With DFT (r2SCAN), we obtain for MgAg2Au3 (space group Cmmm) a plasma frequency ω_p of 7.29 eV, a square root of the mean-square Fermi velocity of 11.6 ×10⁵ m/s, a resistivity–mean free path product (ρλ) of 11.2 ×10⁻¹⁶ Ω m², a minimum plasma frequency of 7.21 eV, a Drude plasma energy (maximum over directions) of 7.34 eV and a product of bulk resistivity and mean free path (ρ_0λ) along the optimal axis of 10.8 ×10⁻¹⁶ Ω m². Calculations on ScCrV2O6 (space group P1) with r²SCAN+U yield a size of the Cr NMR quadrupolar coupling C_Q of 3.60 MHz and a highest zero-field quadrupole resonance frequency of the Cr nuclei of 1.92 MHz. With PET-MAD-S 1.6 (machine-learned potential), we obtain for the (100) surface plane of K4AgCl5 (space group I4) (9.5-Å-thick slab) an E_surf of 0.20 J/m^2. Calculations on In6PSb5 (space group C222) with DFT-PBEsol yield a formation energy of -0.08 eV per atom. With hybrid DFT (HSE06), we obtain for AgCdVSO3 (space group P1) (remark: doubtful) an effective mass of electrons of 0.87 m_0. Calculations on Fe15Ir (space group Pm-3m) with r²SCAN + SOC yield an iridium orbital moment m_orb for S ∥ a of 0.022 μB. With DFT (r2SCAN), we obtain for PtAu2Sn2Bi2 (space group C2/m) a N(E_F) including spin-orbit coupling of 0.35 per eV per atom. Calculations on C16H14N2O (space group P-1) with r²SCAN+rVV10 yield a mean Bader charge on carbon atoms of 0.16 e, a mean Bader charge on hydrogen atoms of 0.09 e, a mean Bader charge on oxygen atoms of -1.25 e and a mean Bader charge on nitrogen atoms of -1.23 e. With DFT (r2SCAN), we obtain for Pm4N2S3 (space group C2/m) (remark: 4f levels left out) a hull distance of 0.0 meV atom⁻¹ and a mass density of 5.56 g cm⁻³. Calculations on Na2CaCoF6 (space group P21/c) with r²SCAN+U yield a hull distance of 43 meV atom⁻¹ and a mass density of 3.33 g cm⁻³. Calculations on ScPtRhIn (space group F-43m) with BEEF-vdW yield a formation energy of -0.84 eV per atom. Calculations on IrSi3As2 (space group P1) with DFT (r2SCAN) yield a longitudinal piezoelectric e constant maximised over direction of 0.23 C/m², a maximum longitudinal piezoelectric strain coefficient of 0.8 pC/N, a max. shear d coefficient of 1.3 pC/N, a hydrostatic piezoelectric strain coefficient (magnitude) of 0.6 pC/N, a largest longitudinal piezoelectric voltage constant of 4.9 mV m/N and a maximum thickness-mode electromechanical coupling coefficient k_t² of 0.1 %. Experiment gives Si2ON2 (Cmc21) a shear modulus of 100 GPa (ceramic, 99.6% dense), a Young's modulus of 230 GPa (ceramic, extrapolated to zero porosity, MgO additive, ultrasonic phase comparison) and a Poisson's ratio of 0.2 (ceramic, extrapolated to zero porosity, MgO additive, ultrasonic phase comparison). With MS2, we obtain for sinoite (disilicon dinitride oxide) a modulus of elasticity in shear (isotropic) of 99.6 GPa, an isotropic Young's modulus of 238 GPa, a ν_iso of 0.197, a C11 of 312 GPa, a C12 of 74.2 GPa and a C13 of 47.8 GPa. Calculations on electrons in YbMgNiH4 (space group P213) with r²SCAN + SOC (remark: The undoped crystal's own electrons and holes change the coefficient by 10 μV/K or more up to 10¹⁸ per cm³ at 300 K, up to 10²⁰ at 600 K and up to 10²¹ at 900 K, and the second set's often at heavier doping and lower temperature too. Those values hang on the gap, and on giving electrons and holes the same relaxation time. r2SCAN usually makes a gap too narrow. HSE06 gives these bands a gap of 1.86 eV) yield a 300 K Seebeck coefficient when doped to 1e+18 carriers per cubic centimeter of -654 μV K⁻¹, a 300 K Seebeck coefficient when doped to 1e+19 carriers per cubic centimeter of -521 μV K⁻¹, a 300 K Seebeck coefficient when doped to 1e+20 carriers per cubic centimeter of -326 μV K⁻¹ and a 300 K Seebeck coefficient when doped to 1e+21 carriers per cubic centimeter of -138 μV K⁻¹. Calculations on a CuAu3(110)/La2Zr2O7(110) junction with r²SCAN+rVV10 yield a d_min (film–substrate) of 1.93 angstrom and an interface dipole of 1.44 eV. Calculations on Tl3AlCl6 (space group Cmc21) with r²SCAN+rVV10 yield a hull distance of 46 meV atom⁻¹, a cohesive energy (E_coh) of 3.33 eV per atom, a mass density of 4.40 g cm⁻³ and a spin-orbit-corrected formation energy per atom of -1.410 eV per atom.